Computed values

## Sn2SeO5 (P-421c)
MS-B86bl results
average electron effective mass: 1.51 m_0

## orthorhombic ScAgCaS3 (Cmcm)
r²SCAN results
average electron effective mass: 1.00 m_0

## triclinic C26H34N4O6S2 (P-1)
r²SCAN+rVV10 results
average electron effective mass: 10.00 m_0

## Sr3Be3SbAs2H3 (R3)
PBEsol+D3(BJ) results
average electron effective mass: 0.58 m_0

## IrNTe (P21/c)
revTPSS results
average electron effective mass: 0.67 m_0

## monoclinic HfEr2Cs2Te6 (C2/m)
r²SCAN+rVV10 results
average electron effective mass: 0.56 m_0

## monoclinic Al2AgLiTeSe3 (Cm)
BEEF-vdW results
average electron effective mass: 0.20 m_0

## orthorhombic TbBS3 (Pna21)
r²SCAN results
average electron effective mass: 2.20 m_0

## tetragonal Cs2Mg2PBi (P4mm)
r²SCAN+D4 results
average electron effective mass: 0.38 m_0

## BaF2 (P63/mmc)
r²SCAN results
average electron effective mass: 0.62 m_0

## monoclinic C4H10Cl4S2Te (P21)
r²SCAN+rVV10 results
average electron effective mass: 2.10 m_0

## monoclinic HfAu2SSe2 (C2/m)
OFR2 results
remark: doubtful
average electron effective mass: 0.45 m_0